Simulation summary

compound	space group	system	functional	remark	result
zincite (ZnO)	-	F–N defect pair (F_O–N_O)	DFT (r2SCAN)	F_O–N_O(+5) has rearranged away from the named sites; F_O–N_O(+5) may not be converged	metastable transition level above valence band (+5/+4) -1.11 eV
wurtzite AlN	-	B–Ge defect pair (B_Al–Ge_Al)	hybrid DFT (HSE06)	-	metastable transition level above valence band (+1/0) 4.89 eV; metastable transition level below conduction band (+1/0) 0.71 eV; metastable transition level above valence band (0/-1) 4.06 eV; metastable transition level below conduction band (0/-1) 1.54 eV
θ-Al2O3	C2/m, no. 12	F–Mg defect pair (F_O–Mg_Al)	DFT (r2SCAN)	-	metastable transition level above valence band (-1/-2) 5.33 eV
wurtzite GaN	-	C–Ca defect pair (C_N–Ca_Ga)	hybrid DFT (HSE06)	-	metastable transition level above valence band (+3/+2) 0.49 eV; metastable transition level below conduction band (+3/+2) 2.71 eV; metastable transition level above valence band (+2/+1) 1.11 eV; metastable transition level below conduction band (+2/+1) 2.09 eV; metastable transition level above valence band (+1/0) 0.79 eV; metastable transition level below conduction band (+1/0) 2.41 eV
monoclinic HfO2	P21/c, no. 14	Y–H defect pair (Y_Hf–H_i)	hybrid DFT (HSE06)	-	metastable transition level above valence band (0/-1) 5.58 eV; metastable transition level below conduction band (0/-1) 0.11 eV; metastable transition level above valence band (-1/-2) 3.01 eV; metastable transition level below conduction band (-1/-2) 2.67 eV
rocksalt MgO	-	F–Ga defect pair (F_O–Ga_Mg)	hybrid DFT (HSE06)	-	metastable transition level above valence band (+2/+1) 4.84 eV; metastable transition level below conduction band (+2/+1) 1.70 eV; metastable transition level above valence band (+1/0) 4.54 eV; metastable transition level below conduction band (+1/0) 2.00 eV
low quartz (SiO2)	-	F-for-O substitution (F_O)	PBE0	-	metastable transition level above valence band (+1/0) 5.85 eV; metastable transition level above valence band (0/-1) 5.30 eV
beta-Si3N4	-	Hf–P defect pair (Hf_Si–P_Si)	DFT (r2SCAN)	-	metastable transition level above valence band (+1/0) 3.32 eV; metastable transition level above valence band (0/-1) 2.81 eV; metastable transition level above valence band (-1/-2) 4.21 eV; metastable transition level above valence band (-2/-3) 3.75 eV; metastable transition level above valence band (-3/-4) 4.65 eV
A-type La2O3	-	Ge–vacancy defect pair (Ge_La–Va_La)	hybrid DFT (HSE06)	some electrons of Ge_La–v_La(-6) may be the host's own; Ge_La–v_La(-6) may not be converged; Ge_La–v_La can rearrange into a lower defect; the host may rearrange around Ge_La–v_La(-6)	metastable transition level above valence band (-5/-6) 4.45 eV; metastable transition level below conduction band (-5/-6) 0.86 eV
3C-GaP	-	S–Te defect pair (S_P–Te_P)	DFT (r2SCAN)	the host may rearrange around S_P–Te_P(0)	metastable transition level above valence band (+1/0) 1.16 eV
fluorite CaF2	-	La–H defect pair (La_Ca–H_i)	hybrid DFT (HSE06)	La_Ca–H_i(+2) is lower with its parts further apart	metastable transition level above valence band (+2/+1) 5.09 eV; metastable transition level below conduction band (+2/+1) 4.36 eV
monoclinic ZrO2	P21/c	Cl on O's site next to a vacancy of O	hybrid DFT (HSE06)	-	metastable transition level above valence band (+4/+3) 0.00 eV; metastable transition level below conduction band (+4/+3) 5.21 eV
Si2N2O	Cmc21	C on N's site next to interstitial H	DFT (r2SCAN)	C_N–H_i(-2) is lower with its parts further apart	metastable transition level above valence band (-1/-2) 3.38 eV
ZrHfO4	Pc, no. 7	W–H defect pair (W_Hf–H_i), chemically ordered alloy	hybrid DFT (HSE06)	some electrons of W_Hf–H_i(-3) may be the host's own	metastable transition level above valence band (-3/-4) 5.51 eV; metastable transition level below conduction band (-3/-4) 0.08 eV
zincblende CdTe	-	P–vacancy defect pair (P_Te–Va_Cd)	DFT (r2SCAN)	the host may rearrange around P_Te–v_Cd(+1); the host may rearrange around P_Te–v_Cd(0); P_Te–v_Cd can rearrange into a lower defect	metastable transition level above valence band (+1/0) 0.48 eV
diamond (C)	-	Si–C defect pair (Si_C–C_i)	hybrid DFT (HSE06)	-	metastable transition level above valence band (0/-1) 3.90 eV; metastable transition level below conduction band (0/-1) 1.41 eV; metastable transition level above valence band (-1/-2) 3.78 eV; metastable transition level below conduction band (-1/-2) 1.52 eV
wurtzite BeO	P63mc, no. 186	B–H defect pair (B_Be–H_i)	hybrid DFT (HSE06)	B_Be–H_i(-4) may not be converged	metastable transition level above valence band (-3/-4) 8.32 eV; metastable transition level below conduction band (-3/-4) 1.26 eV
cubic InP	F-43m, no. 216	Ga-for-P substitution (Ga_P)	DFT (r2SCAN)	Ga_P(+1) can rearrange into a lower defect	metastable transition level above valence band (+2/+1) -0.19 eV
rutile SnO2	P42/mnm	F on O's site next to N on O's site	hybrid DFT (HSE06)	-	metastable transition level above valence band (+4/+3) 0.45 eV; metastable transition level below conduction band (+4/+3) 2.39 eV; metastable transition level above valence band (+3/+2) 0.85 eV; metastable transition level below conduction band (+3/+2) 1.99 eV
beta-Ga2O3	C2/m	In on Ga's site next to S on O's site	DFT (r2SCAN)	-	metastable transition level above valence band (+3/+2) -0.27 eV; metastable transition level above valence band (+2/+1) 0.93 eV; metastable transition level above valence band (+1/0) 0.43 eV
ZrSiO4	I41/amd, no. 141	F–N defect pair (F_O–N_O)	hybrid DFT (HSE06)	-	metastable transition level above valence band (+4/+3) 0.55 eV; metastable transition level below conduction band (+4/+3) 5.90 eV; metastable transition level above valence band (+3/+2) 0.83 eV; metastable transition level below conduction band (+3/+2) 5.62 eV; metastable transition level above valence band (0/-1) 6.06 eV; metastable transition level below conduction band (0/-1) 0.39 eV
cubic Sc2O3	Ia-3, no. 206	N–vacancy defect pair (N_O–Va_O)	DFT (r2SCAN)	-	metastable transition level above valence band (+5/+4) -0.26 eV; metastable transition level above valence band (+4/+3) 0.82 eV; metastable transition level above valence band (+3/+2) 0.49 eV
bixbyite In2O3	-	C–Ti defect pair (C_O–Ti_In)	hybrid DFT (HSE06)	-	metastable transition level above valence band (+4/+3) 1.97 eV; metastable transition level below conduction band (+4/+3) 0.64 eV; metastable transition level above valence band (+3/+2) 1.94 eV; metastable transition level below conduction band (+3/+2) 0.67 eV
hafnon (HfSiO4)	-	P–vacancy defect pair (P_Si–Va_Hf)	DFT (r2SCAN)	P_Si–v_Hf can rearrange into a lower defect	metastable transition level above valence band (0/-1) 0.56 eV; metastable transition level above valence band (-1/-2) 0.86 eV; metastable transition level above valence band (-2/-3) 1.09 eV